First-principles data

According to r²SCAN, hexagonal La2CuGa3 in #187 has a size of the Cu NMR quadrupolar coupling CQ of 45.6 MHz and a highest Cu NQR frequency of 22.8 MHz.
According to r2SCAN+rVV10, rhombohedral AsP in #166 (at a temperature of 300 K) has a median vg (heat carriers, highest-κ direction) of 2.2 km s⁻¹ and a median lifetime of heat-carrying phonons along the direction of highest thermal conductivity of 19 ps.
At the HSE06 level, trigonal CsVMo2O8 in #164 shows a theoretical band gap Eg of 2.74 eV.
According to PBEsol, monoclinic HfTi3Ta4Cr4 in #10 has a D(E) averaged from about 0.4 eV below to about 0.4 eV above EF of 0.964 states/eV per atom, a Voigt–Reuss–Hill shear modulus of 62.69 GPa, an aggregate Young's modulus Y (VRH) of 169.5 GPa, a highest Γ-point phonon frequency of the simulation cell of 382.3 cm^-1, a formation energy referenced to the Imma phases of TiTaCr and HfTaCr of 5.571 meV per atom and a ν (Hill average) of 0.352.
At the r²SCAN level, monoclinic NiHf3S6 in #12 shows a mean atomic volume of 21.4 A^3/atom.
According to r²SCAN, cubic ThHf5N8 in #212 has a bulk modulus B of 212 GPa.
According to r²SCAN, tetragonal ZrNb2Ru3 in #123 has a volume magnetization μ0M of 0.10 T and a spin polarisation P(EF) of 53 %.
According to r2SCAN+rVV10, tetragonal Ta17S2 in #139 has a mean atomic volume of 17.6 A^3/atom.
According to r²SCAN, N_Se-Li_Zn in cubic zinc(II) selenide has an association energy (positive if bound) for (Li_Zn-N_Se)′′ formed from Li_Zn′ + N_Se′ of -0.58 eV.
According to r2SCAN with HSE06 band edges, a F_As center in tetragonal SrZnAsF in #129 (remark: further charges may be stable) has an Ec − ε(0/2+) of 1.32 eV.
According to r2SCAN+rVV10, C8H22I6N2Pb in P21/c has an electron effective mass along b of 0.31 m₀ and an electron effective mass along c of 0.32 m₀.
According to r2SCAN+rVV10, orthorhombic K3AlBi2 in #72 has an effective mass of electrons of 0.12 m₀.
According to r2SCAN+rVV10 with HSE06 band edges, a Bi antisite on the Al site in Al2BiSb in I-42d (defect formation energy minimized over growth conditions) (remark: further charges may be stable) has a formation energy in the +1 charge state with the Fermi level at the valence band maximum of 0.96 eV, a formation energy in the 0 charge state with the Fermi level at the valence band maximum of 1.47 eV, a formation energy in the -1 charge state with the Fermi level at the valence band maximum of 2.90 eV, a formation energy in the -2 charge state with the Fermi level at the valence band maximum of 4.20 eV and a formation energy in the -3 charge state with the Fermi level at the valence band maximum of 6.05 eV.
According to r²SCAN, tetragonal PdCo8 in #139 has a length of lattice vector a of 7.587 Å, a c lattice constant of 3.549 Å, a density of 9.396 g/cc, a mean NN distance of 2.454 Å, a distance from palladium to the closest atom in its first coordination shell of 2.566 Å and a d_max from Pd to its first coordination shell of 2.567 Å.
According to HSEsol, tetragonal CrMnAl2 in #123 has a D(E) averaged from about 0.2 eV below to about 0.2 eV above EF of 0.360 states/eV per atom, a spin polarization near the Fermi level of 8.79 % and a largest on-site spin moment of 3.800 μ_B.
At the the study of a defect in DD-RSH-CAM (with r2SCAN's lattice and size correction) level, a Ni_Al center in triclinic Y4Al4O11 in #1 shows a DD-RSH-CAM donor transition level below the conduction band minimum of 2.92 eV, a defect acceptor ionization energy EA − EV from DD-RSH-CAM of 0.88 eV and a DD-RSH-CAM depth of the defect's deepest level from the nearer band edge of 0.99 eV.
According to revPBE, monoclinic CaFeSi2O6 in #15 has a local spin moment on Fe of 3.42 μ_B.
At the r2SCAN+SOC level, the (110) surface of CaMgAu2 in P4/mmm (7.2 Å film) (remark: doubtful: it includes the strain energy of another functional's geometry) shows an E_surf of 0.75 J m⁻².
According to HSE06, tetragonal In5GaS8 in #82 has a theoretical band gap Eg of 0.00 eV.
At the r²SCAN level, trigonal Ba3Bi2TeO9 in #165 shows a number of 5s electrons per tellurium atom in filled states of 0.7, a band center ε_5s − E_VBM of occupied Te states of -9.63 eV, a number of 5p electrons per tellurium atom in filled states of 1.3, a band center ε_5p − E_VBM of occupied Te states of -5.57 eV, a number of 2p electrons per oxygen atom in filled states of 5.2 and a band center ε_2p − E_VBM of occupied O states of -2.61 eV.
At the r²SCAN level, V6CoGa in Pm-3 shows an imaginary part of the interband dielectric function at 3 eV of 17 and an imaginary part of the interband dielectric function at 5 eV of 11.
According to r2SCAN+U, trigonal BiNiAtO6 in #163 has an EFG Vzz (Bi) of -7.28 ×10²¹ V/m², an asymmetry parameter of the electric field gradient at Bi of 0.01, a size of the Bi NMR quadrupolar coupling CQ of 74.3 MHz, a highest Bi NQR frequency of 12.4 MHz, an EFG Vzz (Ni) of 0.27 ×10²¹ V/m² and an asymmetry parameter of the electric field gradient at Ni of 0.11.
According to r²SCAN, orthorhombic YZnGa in #44 has an Y 4d projected DOS at the Fermi level (states/eV per Y atom) of 1.17, a Zn 3d projected DOS at the Fermi level (states/eV per Zn atom) of 0.019, a Ga 4s projected DOS at the Fermi level (states/eV per Ga atom) of 0.007 and a Ga 4p projected DOS at the Fermi level (states/eV per Ga atom) of 0.29.
At the r²SCAN level, monoclinic Pd8PtGe2 in #12 shows a L* of 82, an a* value of 1, a b* of 5 and a C* value in CIELAB color space of 5.
At the r2SCANh level, triclinic Be8Cd8Si16BiAs31 in #1 shows an E_form of -0.20 eV per atom.
According to r²SCAN, trigonal YBiRuO6 in #163 (remark: metallic, and in good metals electrons carry most of the heat) has a B/G of 1.68, a longitudinal sound velocity vL of 5.28 km s⁻¹, a transverse elastic wave velocity vt of 3.04 km s⁻¹, an average elastic wave velocity vm of 3.38 km s⁻¹, a Debye temperature of 424 K and an amorphous limit of the lattice thermal conductivity of 1.1 W/mK.
According to r²SCAN, rhombohedral Sc8SbAs3Te4 in #166 has an E_form of -1.43 eV per atom.
At the r2SCAN+U level, monoclinic Li3Fe(CO3)(PO4) in #11 shows a closest C–O contact distance of 1.28 Å, a closest P–O contact distance of 1.52 Å, a closest Li–O contact distance of 1.86 Å and a closest Fe–O contact distance of 2.00 Å.
At the r²SCAN level, triclinic Ag6Mo10O33 in #2 shows a formation energy relative to the convex hull of 15 meV per atom, a crystal binding energy relative to isolated atoms of 5.15 eV per atom and a density of 5.44 g/cc. In the lab, it shows a density of 5.26 g/cm³ (single crystal, X-ray density).
According to r2SCAN+U, rhombohedral Ce6PuO12 in #148 has a number of 5d electrons per cerium atom in filled states of 1.3, an occupied Ce 5d band center relative to the Fermi level of -4.48 eV, a number of 4f electrons per cerium atom in filled states of 1.1, a number of 6d electrons per plutonium atom in filled states of 1.4 and an occupied Pu 6d band center relative to the Fermi level of -4.75 eV.
According to r²SCAN, LaAg5Ga2 in Immm has a closest Ag–Ga contact distance of 2.58 Å and a closest La–Ga contact distance of 3.20 Å.
At the r²SCAN level, orthorhombic Sr2GaAlS5 in #36 shows an electron density-of-states effective mass of 0.72 m₀, an effective DOS Nc (T = 300 K) of 1.5e+19 cm⁻³, an energy difference between the first and second conduction bands of 0.21 eV, an effective mass of holes of 1.1 m₀, a valence band DOS mass of 1.6 m₀ and an effective density of states in the valence band at 300 K of 4.9e+19 cm⁻³.